- Ta₀.₉Sm₀.₁O₂.₄ in contact with GaN: r2SCAN with hybrid band edges (remark: a learned potential made the glass; 4f levels left out) ΔEv (barrier for holes) 1.295 eV
- RbSe3S (P-1): r2SCAN+rVV10 energy spacing of the two uppermost valence bands 0.83 eV
- La₅RuSn₃ (P6₃/mcm, #193): r²SCAN La 5d contribution to N(EF) in states per eV per La atom 0.60, La 4f contribution to N(EF) in states per eV per La atom 0.092, Ru 4d contribution to N(EF) in states per eV per Ru atom 0.64, Sn 5s contribution to N(EF) in states per eV per Sn atom 0.009, Sn 5p contribution to N(EF) in states per eV per Sn atom 0.69
- TiNb2Co (Imm2), on the lattice of TiMo2Co: optB88-vdW average band velocity magnitude at EF 2.450 10⁵ m/s
- a-O₆₀Y₄₀, substitutional C impurity at the O site: HSE06 (remark: this method failed its lab check; a learned potential made the glass) standard deviation of the thermodynamic transition level ε(+2/+1) with respect to the VBM, over sites 0.34 eV, standard deviation of the thermodynamic transition level ε(+1/0) with respect to the VBM, over sites 0.42 eV, standard deviation of the thermodynamic transition level ε(0/-1) with respect to the VBM, over sites 0.22 eV, standard deviation of the thermodynamic transition level ε(-1/-2) with respect to the VBM, over sites 0.21 eV, standard deviation of the thermodynamic transition level ε(+2/0) with respect to the VBM, over sites 0.33 eV, standard deviation of the thermodynamic transition level ε(+1/-1) with respect to the VBM, over sites 0.18 eV
- Sc₅Ag₄Cd (P4/mmm, #123): MACE-MPA-0 (machine-learned potential) bulk elastic modulus 70 GPa
- ZnO(0001) covered by AuPb₂: r2SCAN with HSE06 band edges (remark: this method failed its lab check) Schottky barrier Φn -0.36 eV, Schottky barrier Φp 2.86 eV
- CaPt₄Tl (F4̄3m, #216): r²SCAN cell volume per atom 18.6 Å3/atom